| Formula | Symmetry | Functional | Clamped-ion permittivity ε_∞ used for AMSET transport calculations |
|---|---|---|---|
| stannite HgCu2GeS4 | No. 121 | perturbation theory (r²SCAN) | 10.5 |